[PBE] Na3BN2 (P42/mnm, No. 136): total spin moment = 0.00 μB/formula unit
[r²SCAN] Cs8NaYZr3As8 (P222): magnetic moment = 0.00 μB/formula unit
[r²SCAN] Li4Mg2SiTe2 (P-3m1): magnetic moment = 0.00 μB per formula unit
[r²SCAN] LiCuMnSe2 (P3m1, No. 156): magnetic moment per formula unit = 0.00 μB
[r²SCAN] Li2MgF4 (Imma, No. 74): total magnetic moment per formula unit = 0.00 μB
[LDA] IrPdCo2Si2 (P4mm): total spin moment = 0.02 μB/formula unit
[HSE06] LaScSeS2 (Pnma, No. 62): total spin moment = 0.00 μB/formula unit
[r²SCAN] pyrochlore Y2V2O7: total magnetic moment = 2.00 μB per formula unit